Computed values

Within PBEsol, MnVBi2Br2 (space group Pm) (remark: not the ground state) is found to have a cell volume of 150.9 Å³ and a number of atoms in the cell of 6.
Within r2SCAN+rVV10, UH2Br (space group R-3m, No. 166) is found to have a cell volume (hexagonal axes) of 403.7 Å³ and a number of formula units Z of 6.
Lu2Ni3Si5 (space group Ibam, No. 72) was studied in PBE, where its cell volume (40 atoms) equals 587.8 Å³.
Within r2SCAN+U+rVV10, FeNbO2F4 (space group Pc) is found to have a cell volume (48 atoms) of 633.6 Å³.
Ca2ScSi2 (space group P4/mbm, No. 127) was studied in r²SCAN, where its cell volume equals 238.9 Å³ and its number of formula units Z equals 2.
MnGaSe2I (space group P2/m, No. 10) was studied in MACE-MPA-0 (machine-learned potential) (remark: not the ground state), where its cell volume (5 atoms) equals 137.7 Å³ and its volume per atom equals 27.54 Å³.
IrRu2 (space group I4/mmm, No. 139) was studied in r²SCAN, where its cell volume equals 82.52 Å³ and its number of formula units Z equals 2.
HgTcF5 (space group C2/c) was studied in r²SCAN, where its cell volume equals 429.2 Å³ and its number of atoms in the cell equals 28.
A15 Nb3Si (space group Pm-3n, No. 223) was studied in PBE, where its cell volume (Z = 2) equals 133.3 Å³ and its volume per atom equals 16.67 Å³.
ordered PbGe2.5Si2.5 (space group P3m1, No. 156) was studied in PET-OMat-S (machine-learned potential), where its cell volume equals 300.7 Å³, its number of atoms in the cell equals 12 and its volume per atom equals 25.06 Å³.
Within PBE, SnSiGe2 (space group I-42d, No. 122) is found to have a cell volume of 408.0 Å³ and a number of formula units Z of 4.
TiO2 (space group P6222) was studied in GFN1-xTB (tight binding), where its cell volume equals 153.2 Å³, its number of formula units Z equals 3 and its volume per atom equals 17.02 Å³.
Within optB86b-vdW, hcp Gd (space group P63/mmc, No. 194) is found to have a cell volume (2 atoms) of 62.84 Å³.
Within LDA, SrPtAl6 (space group P4/mmm) is found to have a cell volume of 154.2 Å³ and a number of atoms in the cell of 8.
Within vdW-DF2, Hg7InS6Cl5 (space group P-1, No. 2) is found to have a cell volume (38 atoms) of 1102 Å³.
Within PBEsol, Ti4WMn5 (space group P4/mmm) is found to have a cell volume (Z = 1) of 128.0 Å³.
Pb3HgSn2Te6 (space group Amm2, No. 38) was studied in HSE06, where its cell volume (Z = 2) equals 789.9 Å³ and its volume per atom equals 32.91 Å³.
GaB2As2Sb (space group P3m1, No. 156) was studied in r²SCAN, where its cell volume equals 108.8 Å³ and its number of formula units Z equals 1.
Within r2SCAN+rVV10, tetragonal SiS2 (space group I-42d) is found to have a cell volume (Z = 4) of 260.3 Å³.
Sc2InN3 (space group I4/mmm, No. 139) was studied in PET-OMAD-S (machine-learned potential), where its cell volume (12 atoms) equals 139.6 Å³.
Within r²SCAN, Sc3ReO (space group Pm-3m, No. 221) is found to have a cell volume of 80.35 Å³, a number of formula units Z of 1 and a volume per atom of 16.07 Å³.
gamma′-Fe4N (space group Pm-3m, No. 221) was studied in PBEsol, where its cell volume equals 50.00 Å³, its number of atoms in the cell equals 5 and its volume per atom equals 10.00 Å³.
Within PBEsol, Cs2AuI (space group Cmcm) is found to have a cell volume of 749.4 Å³, a number of formula units Z of 4 and a volume per atom of 46.84 Å³.
kesterite Cu2ZnSnS4 was studied in r²SCAN, where its cell volume equals 317.3 Å³ and its number of atoms in the cell equals 16.